r2SCAN+rVV10 gives NbMo2Se2S4 (R3m) an elastic constant (C11) of 198 GPa, an elastic constant (C12) of 61.5 GPa, an elastic constant (C13) of 10.8 GPa, an elastic constant (C33) of 49.3 GPa, an elastic constant (C44) of 13.1 GPa and an elastic constant (C14) of 1.1 GPa.
r2SCAN meta-GGA gives NaNbS6 (Cc) an elastic constant (C11) of 28.4 GPa, an elastic constant (C12) of 16.4 GPa, an elastic constant (C13) of 18.1 GPa, an elastic constant (C22) of 30.5 GPa, an elastic constant (C23) of 13.8 GPa and an elastic constant (C33) of 69.9 GPa.
r2SCAN+rVV10 gives AuSnTe (Pmn2_1) an elastic constant (C44) of 18.7 GPa, an elastic constant (C55) of 15.1 GPa and an elastic constant (C66) of 13.5 GPa.
r2SCAN meta-GGA predicts that FeAl3 (Cmcm) has an elastic constant (C11) of 222 GPa, an elastic constant (C12) of 74.8 GPa, an elastic constant (C13) of 31.9 GPa, an elastic constant (C22) of 262 GPa, an elastic constant (C23) of 41.9 GPa and an elastic constant (C33) of 276 GPa.
r2SCAN meta-GGA predicts that Tb3Au3Sb4 (I-43d) has an elastic constant (C11) of 144 GPa, an elastic constant (C12) of 59.8 GPa and an elastic constant (C44) of 45.0 GPa.
r2SCAN+U gives Na2NiFeF7 (Imma) an elastic constant (C11) of 125 GPa, an elastic constant (C12) of 50.1 GPa, an elastic constant (C13) of 32.9 GPa, an elastic constant (C22) of 112 GPa, an elastic constant (C23) of 45.7 GPa and an elastic constant (C33) of 103 GPa.
r2SCAN+rVV10 gives La2ZnBi4 (P-4m2) an elastic constant (C11) of 103 GPa, an elastic constant (C12) of 48.7 GPa, an elastic constant (C13) of 38.6 GPa, an elastic constant (C33) of 67.3 GPa, an elastic constant (C44) of 32.4 GPa and an elastic constant (C66) of 50.3 GPa.
r2SCAN+rVV10 gives C8H26Br6O4S4Te (P-1) an elastic constant (C44) of 5.6 GPa, an elastic constant (C55) of 6.2 GPa, an elastic constant (C66) of 5.7 GPa, an elastic constant (C14) of -0.8 GPa, an elastic constant (C15) of -1.1 GPa and an elastic constant (C16) of -0.1 GPa.